SnGeO4 [Cmmm]
functional: rev-vdW-DF2
cell volume V: 134.2 Å³
number of atoms in the cell: 12

GaSbO4 [P2/c, monoclinic]
functional: HSE06 hybrid DFT
cell volume V (Z = 2): 126.4 Å³

Y2ZrAg3 [P-3m1, trigonal]
functional: r2SCAN meta-GGA
cell volume V: 135.3 Å³
number of formula units Z: 1
volume per atom: 22.54 Å³

VS [P63/mmc, hexagonal]
functional: r2SCAN meta-GGA
cell volume V: 62.68 Å³
number of formula units Z: 2

cubic NbN
functional: PET-OMat-S (machine-learned potential)
cell volume V: 88.42 Å³
number of formula units Z: 4
volume per atom: 11.05 Å³

Fe3CoPtNi [P4mm, tetragonal]
functional: SevenNet-l3i5 (machine-learned potential)
cell volume V (Z = 1): 71.14 Å³

FeAgSnSb [Pmn21]
functional: GGA-PBE
cell volume V (8 atoms): 162.5 Å³

Ti3GeO8 [Cmmm, orthorhombic]
functional: MACE-MPA-0+D3(BJ) (machine-learned potential)
cell volume V: 245.6 Å³
number of formula units Z: 2

Mg4Zn2CdO7 [C2/m, monoclinic]
functional: r2SCAN meta-GGA
cell volume V: 281.2 Å³
number of formula units Z: 2

Ruddlesden-Popper Sr2TiO4 [I4/mmm]
functional: PET-OMat-S (machine-learned potential)
cell volume V: 195.3 Å³
number of formula units Z: 2

PtTeSe [P-3m1, trigonal]
functional: rev-vdW-DF2
cell volume V (Z = 4): 273.1 Å³

B2 RuAl
functional: r2SCAN meta-GGA
cell volume V (2 atoms): 26.58 Å³
volume per atom: 13.29 Å³

NbW5 [C2/m, monoclinic]
functional: r2SCAN meta-GGA
cell volume V: 194.3 Å³
number of atoms in the cell: 12
volume per atom: 16.19 Å³

ZrTiSi2 [P21/m, monoclinic]
functional: r2SCAN meta-GGA
cell volume V (8 atoms): 130.3 Å³

CoPt5P [P4/mmm, tetragonal]
functional: r2SCAN meta-GGA
cell volume V: 104.9 Å³
number of formula units Z: 1
volume per atom: 14.98 Å³

Ca4N2ClI [R-3m, rhombohedral]
functional: GAM
cell volume V (hexagonal axes): 525.0 Å³
number of atoms in the cell: 24